DFT results

Q: What does r²SCAN + SOC give for orthorhombic Rb2SrCdP2 (rubidium strontium cadmium phosphide) [Pmc21, No. 26]?
A: The spin-orbit-induced spin splitting in the valence band is 21 meV, the spin-splitting parameter α of the valence band is 0.50 eV Å and the spin-splitting energy ΔE (CB) is 0.00 meV.

Q: What does r²SCAN + SOC give for orthorhombic MgTe2 (magnesium telluride) [Pnnm, No. 58]?
A: The spin-orbit-induced spin splitting in the valence band is 0.00 meV, the spin-splitting parameter α of the valence band is 0.00 eV Å, the spin-splitting energy ΔE (CB) is 0.00 meV and the spin-splitting parameter α of the conduction band is 0.00 eV Å.

Q: What does r²SCAN + SOC give for monoclinic Rb2SiSe2S [C2/m, No. 12]?
A: The spin-orbit-induced spin splitting in the valence band is 0.00 meV, the spin-splitting parameter α of the valence band is 0.00 eV Å, the spin-splitting energy ΔE (CB) is 0.00 meV and the spin-splitting parameter α of the conduction band is 0.00 eV Å.

Task: estimate the r²SCAN + SOC result for monoclinic Cs2Zn2Si8O19 [C2, No. 5].
Answer: spin-orbit-induced spin splitting in the valence band 5 meV and spin-splitting energy ΔE (CB) 0.00 meV

Q: What does r²SCAN + SOC give for tetragonal SrCrO4 (strontium chromium oxide) [I41/amd, No. 141]?
A: The spin-orbit-induced spin splitting in the valence band is 0.00 meV, the spin-splitting parameter α of the valence band is 0.00 eV Å, the spin-splitting energy ΔE (CB) is 0.00 meV and the spin-splitting parameter α of the conduction band is 0.00 eV Å.

Q: What does r²SCAN + SOC give for tetragonal KPaO2Se [P4mm, No. 99]?
A: The spin-orbit-induced spin splitting in the valence band is 0.00 meV and the spin-splitting energy ΔE (CB) is 0.00 meV.

Q: What does r²SCAN + SOC give for triclinic C21H14N2OS [P-1, No. 2]?
A: The spin-orbit-induced spin splitting in the valence band is 0.00 meV, the spin-splitting parameter α of the valence band is 0.00 eV Å, the spin-splitting energy ΔE (CB) is 0.00 meV and the spin-splitting parameter α of the conduction band is 0.00 eV Å.

Q: What does r²SCAN + SOC give for CaGeWO6 [P-31c]?
A: The spin-orbit-induced spin splitting in the valence band is 0.00 meV, the spin-splitting parameter α of the valence band is 0.00 eV Å, the spin-splitting energy ΔE (CB) is 0.00 meV and the spin-splitting parameter α of the conduction band is 0.00 eV Å.

Q: What does r²SCAN + SOC give for triclinic C18H30N4O8S2 [P-1, No. 2]?
A: The spin-orbit-induced spin splitting in the valence band is 0.00 meV, the spin-splitting parameter α of the valence band is 0.00 eV Å, the spin-splitting energy ΔE (CB) is 0.00 meV and the spin-splitting parameter α of the conduction band is 0.00 eV Å.

Q: What does r²SCAN + SOC give for monoclinic Li2PdRh2O6 (lithium palladium rhodium oxide) [C2/m, No. 12]?
A: The spin-orbit-induced spin splitting in the valence band is 0.00 meV, the spin-splitting parameter α of the valence band is 0.00 eV Å, the spin-splitting energy ΔE (CB) is 0.00 meV and the spin-splitting parameter α of the conduction band is 0.00 eV Å.

Q: What does r²SCAN + SOC give for trigonal NaSbTeO6 [P-31c, No. 163]?
A: The spin-orbit-induced spin splitting in the valence band is 0.00 meV, the spin-splitting parameter α of the valence band is 0.00 eV Å, the spin-splitting energy ΔE (CB) is 0.00 meV and the spin-splitting parameter α of the conduction band is 0.00 eV Å.

Task: estimate the r²SCAN + SOC result for rhombohedral K3Au3Sb2 (potassium gold antimonide) [R-3m, No. 166].
Answer: spin-orbit-induced spin splitting in the valence band 0.00 meV, spin-splitting parameter α of the valence band 0.00 eV Å, spin-splitting energy ΔE (CB) 0.00 meV and spin-splitting parameter α of the conduction band 0.00 eV Å